Computed values

r2SCAN meta-GGA gives cubic Ba2BiPtO6 in #225 an energy above the ground-state hull of 64 meV/atom, a cohesive energy (E_coh) of 4.71 eV atom⁻¹, a N(EF) of 0.55 per eV per atom, a γ_band of 12.9 mJ/(mol K²), a volumetric mass density of 8.57 g/cm³ and a heat of formation with spin-orbit effects included of -1.770 eV atom⁻¹. r2SCAN meta-GGA gives orthorhombic ordered NiIn0.5Ga2.5 in #71 an energy above the ground-state hull of 112 meV/atom, a cohesive energy (E_coh) of 3.41 eV atom⁻¹, a N(EF) of 0.32 per eV per atom, a γ_band of 3.00 mJ/(mol K²) and a volumetric mass density of 7.67 g/cm³.